r2SCAN+rVV10 run on monoclinic SrV₂O₆ [C2/m] finished: volume of the conventional unit cell = 268.6 Å³, number of formula units Z = 2
PBE+U run on rhombohedral Ag₂CoMn₃O₈ [R3m] finished: volume of the conventional unit cell (hexagonal axes) = 495.2 Å³, number of formula units Z = 3
HISS run on Mo2GeSn [R-3m] finished: volume of the conventional unit cell (hexagonal axes) = 518.7 Å³, number of formula units Z = 6
r²SCAN run on Hf3Nb5C2N6 [Amm2] finished: volume of the conventional unit cell = 359.7 Å³, number of formula units Z = 2, volume per atom = 11.24 Å³